{"compound": "orthorhombic CuAgGa4As2Te4", "space_group": "No. 21", "method": "r2SCAN", "volume of the unit cell (24 atoms) [Å³]": 643.1}
{"compound": "monoclinic Er5CuS4", "space_group": "No. 12", "method": "r2SCAN+rVV10", "unit-cell volume (20 atoms) [Å³]": 408.4, "volume per atom [Å³]": 20.42}
{"compound": "cubic Pd3PtSi8", "space_group": "No. 221", "method": "MS-B86bl", "volume of the conventional unit cell [Å³]": 191.9, "number of formula units Z": 1}
{"compound": "KMoO3", "space_group": "Pm-3m", "method": "PBEsol", "unit cell volume [Å³]": 59.55, "number of formula units Z": 1}
{"compound": "trigonal BSeF", "space_group": "No. 156", "method": "PET-MAD-S 1.6+D3(BJ) (machine-learned potential)", "volume of the unit cell (3 atoms) [Å³]": 47.37}
{"compound": "monoclinic BiS", "space_group": "No. 12", "method": "HSE06+D3(BJ)", "unit cell volume [Å³]": 208.1, "number of formula units Z": 4, "volume per atom [Å³]": 26.01}
{"compound": "Mg3ZnHf4N8", "space_group": "C2", "method": "r2SCAN", "unit-cell volume [Å³]": 442.2, "number of formula units Z": 2, "volume per atom [Å³]": 13.82}
{"compound": "YC6", "space_group": "R-3m", "method": "LDA", "volume of the unit cell (hexagonal axes, 21 atoms) [Å³]": 208.3, "volume per atom [Å³]": 9.921}
{"compound": "trigonal TiMoGeC3", "space_group": "No. 156", "method": "HSE06", "volume of the unit cell [Å³]": 149.8, "number of formula units Z": 2, "volume per atom [Å³]": 12.48}
{"compound": "Mg2Al2Se5", "space_group": "P-3m1", "method": "PET-OMat-S+D3(BJ) (machine-learned potential)", "unit cell volume (9 atoms) [Å³]": 207.1}
{"compound": "tetragonal Li2TiGeO5", "space_group": "No. 129", "method": "PBE0", "unit cell volume (Z = 2) [Å³]": 193.3}
{"compound": "cubic ordered Hf0.5Zr0.5Ir2", "space_group": "No. 216", "method": "PBEsol", "volume of the unit cell (24 atoms) [Å³]": 394.5}
{"compound": "trigonal Zr2Pt3Se10", "space_group": "No. 164", "method": "PBE+D3(BJ)", "unit-cell volume (Z = 1) [Å³]": 325.7}
{"compound": "GaPb2Sb", "space_group": "I-42d", "method": "PBEsol", "volume of the unit cell (16 atoms) [Å³]": 560.3}
{"compound": "monoclinic Sr3Ca3Pb10", "space_group": "No. 5", "method": "PBEsol", "cell volume V [Å³]": 986.9, "number of formula units Z": 2}
{"compound": "4H-GaSe", "method": "MACE-MPA-0+D3(BJ) (machine-learned potential)", "unit cell volume (Z = 8) [Å³]": 395.4}
{"compound": "In4Al2P5As", "space_group": "Pmm2", "method": "r2SCAN", "unit cell volume [Å³]": 291.3, "number of formula units Z": 1}
{"compound": "tetragonal LaY4Cd", "space_group": "No. 123", "method": "SevenNet-0 (machine-learned potential)", "unit cell volume [Å³]": 189.2, "number of atoms in the cell": 6, "volume per atom [Å³]": 31.54}
{"compound": "cubic Fe6NiGa", "space_group": "No. 225", "method": "r2SCAN", "cell volume V [Å³]": 380.5, "number of atoms in the cell": 32}
{"compound": "trigonal RaCa2O3", "space_group": "No. 164", "method": "r2SCAN", "unit cell volume (Z = 1) [Å³]": 99.90, "volume per atom [Å³]": 16.65}
{"compound": "tetragonal Cs5AgBr4", "space_group": "No. 139", "method": "r2SCAN", "unit cell volume [Å³]": 997.5, "number of formula units Z": 2}
{"compound": "tetragonal Hf2ZrPd4As4", "space_group": "No. 121", "method": "HSE06", "volume of the unit cell [Å³]": 439.4, "number of atoms in the cell": 22, "volume per atom [Å³]": 19.97}
{"compound": "trigonal NaSr3Ta2O9", "space_group": "No. 164", "method": "HSE06", "volume of the unit cell [Å³]": 205.4, "number of atoms in the cell": 15, "volume per atom [Å³]": 13.70}
{"compound": "orthorhombic Ba3MgZn3", "space_group": "No. 63", "method": "r2SCAN", "volume of the unit cell [Å³]": 930.7, "number of atoms in the cell": 28}